DFT results

* Y8PtAs3Se4 [R-3m]: DFT-r2SCAN Y-4d N(E_F) per eV per Y atom 0.82, Pt-5d N(E_F) per eV per Pt atom 0.14, As-4s N(E_F) per eV per As atom 0.003, As-4p N(E_F) per eV per As atom 0.10, Se-4p N(E_F) per eV per Se atom 0.071
* bct Si [I4/mmm]: DFT-HSE06 theoretical bandgap energy 0.77 eV; vs observed: Si (adamantine, Fd-3m): band gap = 1.12 eV (300 K)
* DyLiP4O12 [C2/c]: DFT-r2SCAN dimensionless Fröhlich coupling strength for electrons 2.44, polaronic binding energy of a conduction electron 172 meV, polaron effective mass m*_p (electron) 0.86 mₑ, hole Fröhlich parameter α_h 12.5, effective LO phonon energy ħω_LO 68 meV
* NpCl4(101) surface [I41/amd], outermost layer Cl, subsurface Cl and 2 Cl, from the bulk band edges: DFT-HSE06 surface electron affinity χ 5.93 eV
* KSbF6 [R-3]: DFT-r2SCAN (remark: doubtful: two programs disagree under PBEsol) cell length a 7.445 Å, lattice parameter c 7.445 Å
* Rh3NiY2 [R-3m]: DFT-r2SCAN interband imaginary permittivity ε″ at 3 eV 16, interband imaginary permittivity ε″ at 5 eV 8.3
* YZr2N3 [I4/mmm]: PET-MAD-S 1.6 (machine-learned potential) lowest zone-center optical phonon frequency (negative if imaginary) 163.2 1/cm
* Al2Co5Ni [I4/mmm]: DFT-PBEsol lowest zone-center optical phonon frequency (negative if imaginary) 65.58 1/cm
* InVHfC [P63mc]: DFT-r2SCAN mean V spin moment together with the spin it induces in its surroundings 0.73 μ_B
* Pd2CaSi [Pnma]: DFT-r2SCAN (remark: metallic, and in good metals electrons carry most of the heat) ratio of bulk to shear moduli (K/G) 2.62, P-wave velocity V_P 5.00 km s⁻¹, transverse speed of sound 2.52 km s⁻¹, average elastic wave velocity v_m 2.82 km s⁻¹, Debye temperature (Θ_D) 323 K, κ_min 0.82 W/m-K
* CaY2S4 [Cmcm]: r2SCAN shifted to the HSE06 gap long-wavelength limit of the optical refractive index n_∞ 2.35, electronic part of the relative permittivity (ε_el) 5.52, RI at 589 nm 2.48, zero-frequency electronic birefringence Δn(0) 0.047, birefringence at 589 nm 0.069, direct absorption onset at α = 1 μm⁻¹ 2.94 eV
* C14H24N2O16S2 [P-1]: r2SCAN+rVV10 shifted to the HSE06 gap direct absorption onset at α = 1 μm⁻¹ 4.26 eV, theoretical absorption threshold measured from the band-gap energy 0.06 eV, direct absorption onset at α = 10 μm⁻¹ 4.26 eV, direct contribution to the absorption coefficient at 589 nm 0.00 per μm, ideal solar cell efficiency η (thickness L = 0.5 μm, direct absorption) 0.0 %
* NiSc2TiO6 [R3]: r2SCAN+U theoretical E_g^dir 3.59 eV
* ordered Ta0.75Nb0.25W1.5Mo0.5 [Immm]: DFT-HSE06 cell volume per atom 16.3 A^3/atom
* K2CsO [P-1]: r2SCAN+rVV10 single-crystal elastic constant C11 18.0 GPa, single-crystal elastic constant C12 6.0 GPa, single-crystal elastic constant C13 1.7 GPa, single-crystal elastic constant C22 14.5 GPa, single-crystal elastic constant C23 0.6 GPa, single-crystal elastic constant C33 8.8 GPa
* In2BaSe4 [Fddd], Ba-on-In antisite (BaIn), 32h site at (0.09, 0.3, 0.25), under the most favorable growth conditions for the defect: r2SCAN+rVV10 with HSE06 band edges (remark: further charges may be stable) defect formation energy E^f for a mid-gap Fermi level 1.79 eV